compound  symmetry  case  theory  intragrain lattice thermal conductivity along a for a grain size of 100 nm [W m⁻¹ K⁻¹]  single-grain lattice thermal conductivity κl (b axis, 100 nm grain) [W m⁻¹ K⁻¹]  c-axis lattice thermal conductivity of a single 100 nm grain [W m⁻¹ K⁻¹]
Yb2O2S  P-3m1  at 300 K  r²SCAN  10  10  4.0
Yb4OCl6  P63mc  at 300 K  r²SCAN  0.50  0.50  0.48